r²SCAN+rVV10 gives KRbGeS3 (No. 12) an average Bader volume of Rb of 28.9 Å^3, an average Bader volume of K of 21.6 Å^3, an average Bader volume of Ge of 13.2 Å^3 and an average Bader volume of S of 36.0 Å^3.
DFT (r2SCAN) gives Zn2LaAs2 (No. 164) an average Bader volume of La of 23.0 Å^3, an average Bader volume of Zn of 15.7 Å^3 and an average Bader volume of As of 27.8 Å^3.
DFT (r2SCAN) gives Y2RhCu (Fm-3m) an average Bader volume of Y of 15.5 Å^3, an average Bader volume of Rh of 28.6 Å^3 and an average Bader volume of Cu of 21.7 Å^3.
r²SCAN+rVV10 predicts that RuY4Se2 (No. 63) has an average Bader volume of Y of 18.5 Å^3, an average Bader volume of Ru of 40.6 Å^3 and an average Bader volume of Se of 30.9 Å^3.
r²SCAN+U gives V2SnTl3F9 (No. 164) an average Bader volume of Tl of 27.4 Å^3, an average Bader volume of Sn of 18.0 Å^3, an average Bader volume of V of 10.0 Å^3 and an average Bader volume of F of 14.0 Å^3.
r²SCAN+rVV10 predicts that VIrTe4 (No. 31) has an average Bader volume of Ir of 19.5 Å^3, an average Bader volume of V of 11.1 Å^3 and an average Bader volume of Te of 30.6 Å^3.
DFT (r2SCAN) predicts that Co2SbAs (Pmma) has an average Bader volume of Co of 11.7 Å^3, an average Bader volume of Sb of 19.4 Å^3 and an average Bader volume of As of 18.6 Å^3.
DFT (r2SCAN) gives Zn2AgPd8 (No. 12) an average Bader volume of Pd of 15.7 Å^3, an average Bader volume of Ag of 15.1 Å^3 and an average Bader volume of Zn of 11.0 Å^3.
DFT (r2SCAN) gives SnHf2 (No. 62) an average Bader volume of Hf of 18.7 Å^3 and an average Bader volume of Sn of 27.1 Å^3.
DFT (r2SCAN) predicts that RhCa2P (No. 38) has an average Bader volume of Ca of 15.1 Å^3, an average Bader volume of Rh of 31.5 Å^3 and an average Bader volume of P of 29.7 Å^3.
DFT (r2SCAN) predicts that Ba2ScV3O11 (P21/c) has an average Bader volume of Ba of 23.7 Å^3, an average Bader volume of Sc of 9.6 Å^3, an average Bader volume of V of 7.5 Å^3 and an average Bader volume of O of 15.9 Å^3.
r²SCAN+rVV10 gives Ti2HfTe4 (No. 12) an average Bader volume of Hf of 15.6 Å^3, an average Bader volume of Ti of 12.1 Å^3 and an average Bader volume of Te of 34.6 Å^3.
DFT (r2SCAN) gives Mg3Rh2Pt (Cmmm) an average Bader volume of Mg of 5.1 Å^3, an average Bader volume of Rh of 24.1 Å^3 and an average Bader volume of Pt of 26.1 Å^3.
DFT (r2SCAN) predicts that AlV12As3 (No. 47) has an average Bader volume of V of 11.8 Å^3, an average Bader volume of Al of 13.7 Å^3 and an average Bader volume of As of 18.6 Å^3.
r²SCAN+U predicts that MnSeO4 (No. 62) has an average Bader volume of Mn of 10.5 Å^3, an average Bader volume of Se of 8.2 Å^3 and an average Bader volume of O of 15.5 Å^3.
r²SCAN+U predicts that PuBiK2O6 (No. 225) has an average Bader volume of K of 18.7 Å^3, an average Bader volume of Bi of 16.6 Å^3, an average Bader volume of Pu of 13.1 Å^3 and an average Bader volume of O of 15.4 Å^3.